ordered ZnSe0.5Te0.5 [No. 156] by PET-OMAD-S (machine-learned potential) -> shear modulus (VRH average) 24.79 GPa, Young's modulus (Voigt–Reuss–Hill average) 64.63 GPa, elastic constant C11 89.75 GPa, elastic constant C12 40.89 GPa, elastic constant C13 31.26 GPa, elastic constant C33 106.7 GPa
La2Au6Si [P-3m1] by PET-MAD-S 1.6 (machine-learned potential) -> shear modulus (VRH average) 19.50 GPa, Young's modulus (Voigt–Reuss–Hill average) 54.77 GPa, elastic constant C11 115.5 GPa, elastic constant C12 75.02 GPa, elastic constant C13 87.17 GPa, elastic constant C33 143.5 GPa
TaNb2In [No. 10], superlattice, 1/1 stacking by SevenNet-l3i5 (machine-learned potential) -> shear modulus (VRH average) 32.20 GPa, Young's modulus (Voigt–Reuss–Hill average) 90.41 GPa, isotropic Poisson ratio (VRH) 0.404, isotropic aggregate VP 4.414 km/s, polycrystalline shear wave velocity 1.772 km/s, θD from elastic constants 222.0 K
CoPtCu12 [No. 148] by EAM (force field) (remark: not the ground state) -> shear modulus (VRH average) 56.08 GPa, Young's modulus (Voigt–Reuss–Hill average) 144.5 GPa, elastic constant C11 209.6 GPa, elastic constant C12 74.89 GPa, elastic constant C13 56.34 GPa, elastic constant C33 229.1 GPa
ZnAlCl4 [No. 2] by HSE06+D3(BJ) -> shear modulus (VRH average) 7.28 GPa, Young's modulus (Voigt–Reuss–Hill average) 17.46 GPa, highest zone-center phonon frequency of the computed cell 553.6 cm-1, isotropic Poisson ratio (VRH) 0.199
Cd2Zn4SeTe5 [No. 156] by DFT (PBEsol) -> shear modulus (VRH average) 19.89 GPa, Young's modulus (Voigt–Reuss–Hill average) 52.48 GPa, elastic constant C11 77.34 GPa, elastic constant C12 33.45 GPa, elastic constant C13 31.00 GPa
Sc4LaZn [No. 51] by PET-OMAD-S (machine-learned potential) -> shear modulus (VRH average) 12.27 GPa, Young's modulus (Voigt–Reuss–Hill average) 33.72 GPa, isotropic Poisson ratio (VRH) 0.374, isotropic aggregate VP 3.771 km/s, polycrystalline shear wave velocity 1.690 km/s, θD from elastic constants 194.8 K
Ni5AuAgIn5 [No. 8] by SevenNet-l3i5 (machine-learned potential) -> shear modulus (VRH average) 34.94 GPa, Young's modulus (Voigt–Reuss–Hill average) 94.22 GPa, isotropic Poisson ratio (VRH) 0.348, isotropic aggregate VP 4.098 km/s, polycrystalline shear wave velocity 1.977 km/s, θD from elastic constants 251.8 K
CdAl4P4Se [No. 160] by MACE-MPA-0 (machine-learned potential) -> shear modulus (VRH average) 34.38 GPa, Young's modulus (Voigt–Reuss–Hill average) 90.56 GPa, elastic constant C11 140.1 GPa, elastic constant C12 57.95 GPa, elastic constant C13 49.44 GPa, elastic constant C33 148.7 GPa
SrV2PdS8 [No. 147] by PET-MAD-S 1.6 (machine-learned potential) -> shear modulus (VRH average) 13.06 GPa, Young's modulus (Voigt–Reuss–Hill average) 35.50 GPa, elastic constant C11 58.27 GPa, elastic constant C12 37.75 GPa, elastic constant C13 31.24 GPa, elastic constant C33 60.10 GPa
Ga2AlP2As [No. 119] by PET-OMat-S (machine-learned potential) -> shear modulus (VRH average) 44.73 GPa, Young's modulus (Voigt–Reuss–Hill average) 111.2 GPa, elastic constant C11 139.4 GPa, elastic constant C12 26.18 GPa, elastic constant C13 51.33 GPa, elastic constant C33 112.2 GPa
Sc5AuS8 [F-43m] by PET-OMAD-S+D3(BJ) (machine-learned potential) -> shear modulus (VRH average) 5.97 GPa, Young's modulus (Voigt–Reuss–Hill average) 17.47 GPa, elastic constant C11 89.99 GPa, elastic constant C12 76.42 GPa, elastic constant C44 5.48 GPa, isotropic Poisson ratio (VRH) 0.464
Sr5PbSe6 [No. 162], lattice fixed to that of Sr5PbTe6 by DFT (PBEsol) -> shear modulus (VRH average) 15.87 GPa, Young's modulus (Voigt–Reuss–Hill average) 36.76 GPa, elastic constant C11 41.56 GPa, elastic constant C12 9.08 GPa, elastic constant C13 0.02 GPa
K3Ca2F7 [No. 139] by PET-MAD-S 1.6 (machine-learned potential) -> shear modulus (VRH average) 25.02 GPa, Young's modulus (Voigt–Reuss–Hill average) 63.71 GPa, elastic constant C11 112.4 GPa, elastic constant C12 12.74 GPa, elastic constant C13 17.42 GPa, elastic constant C33 101.5 GPa
Cd4MgZnSe5Te [No. 8] by PET-OMat-S (machine-learned potential) -> shear modulus (VRH average) 16.00 GPa, Young's modulus (Voigt–Reuss–Hill average) 42.77 GPa, highest zone-center phonon frequency of the computed cell 279.6 cm-1, energy of mixing ΔE_mix (reference states: Cd4Zn2Se5Te and Cd4Mg2Se5Te, both in space group Cm) 8.876 meV atom⁻¹, isotropic Poisson ratio (VRH) 0.337, isotropic aggregate VP 3.607 km/s
Ag2InGaO4 [P312] by MACE-MPA-0 (machine-learned potential) -> shear modulus (VRH average) 40.81 GPa, Young's modulus (Voigt–Reuss–Hill average) 109.4 GPa, highest zone-center phonon frequency of the computed cell 598.0 cm-1, relative energy vs. P-3m1 ordering -23.42 meV atom⁻¹, isotropic Poisson ratio (VRH) 0.340, isotropic aggregate VP 4.933 km/s
AgAu [No. 57], superlattice, 2/2 stacking by SevenNet-l3i5 (machine-learned potential) -> shear modulus (VRH average) 20.79 GPa, Young's modulus (Voigt–Reuss–Hill average) 58.72 GPa, isotropic Poisson ratio (VRH) 0.412, isotropic aggregate VP 3.159 km/s, polycrystalline shear wave velocity 1.220 km/s, θD from elastic constants 156.8 K
Sn3CuNi2 [No. 167] by SevenNet-l3i5 (machine-learned potential) -> shear modulus (VRH average) 19.79 GPa, Young's modulus (Voigt–Reuss–Hill average) 55.60 GPa, elastic constant C11 116.8 GPa, elastic constant C12 105.0 GPa, elastic constant C13 75.24 GPa, elastic constant C33 133.9 GPa
SrAl2P2 [No. 194] by DFT (PBEsol) -> shear modulus (VRH average) 44.28 GPa, Young's modulus (Voigt–Reuss–Hill average) 109.1 GPa, elastic constant C11 130.7 GPa, elastic constant C12 38.72 GPa, elastic constant C13 35.64 GPa, elastic constant C33 128.7 GPa
Hf5WCo4 [No. 123] by PET-OMat-S (machine-learned potential) -> shear modulus (VRH average) 59.00 GPa, Young's modulus (Voigt–Reuss–Hill average) 156.8 GPa, elastic constant C11 237.0 GPa, elastic constant C12 133.3 GPa, elastic constant C13 106.4 GPa, elastic constant C33 213.3 GPa
Ag4Ge2S4TeSe [No. 8] by DFT (PBEsol) -> shear modulus (VRH average) 15.84 GPa, Young's modulus (Voigt–Reuss–Hill average) 43.60 GPa, highest zone-center phonon frequency of the computed cell 393.5 cm-1, energy of mixing ΔE_mix (reference states: Ag2GeS2Se and Ag2GeS2Te, both in space group Cmc21) 3.142 meV atom⁻¹, isotropic Poisson ratio (VRH) 0.376, isotropic aggregate VP 3.857 km/s
Pb2ZrHfO6 [No. 160] by SevenNet-0 (machine-learned potential) -> shear modulus (VRH average) 51.17 GPa, Young's modulus (Voigt–Reuss–Hill average) 134.6 GPa, elastic constant C11 219.2 GPa, elastic constant C12 93.46 GPa, elastic constant C13 74.71 GPa, elastic constant C33 176.0 GPa
MgMnNi2C [No. 123] by r2SCAN meta-GGA (remark: not the ground state; doubtful) -> shear modulus (VRH average) 69.72 GPa, Young's modulus (Voigt–Reuss–Hill average) 180.4 GPa, elastic constant C11 285.8 GPa, elastic constant C12 107.1 GPa, elastic constant C13 67.13 GPa, elastic constant C33 266.4 GPa
Pb4CdTe5 [No. 166] by PET-OMAD-S (machine-learned potential) -> shear modulus (VRH average) 16.10 GPa, Young's modulus (Voigt–Reuss–Hill average) 42.89 GPa, elastic constant C11 61.16 GPa, elastic constant C12 32.23 GPa, elastic constant C13 35.35 GPa, elastic constant C33 55.10 GPa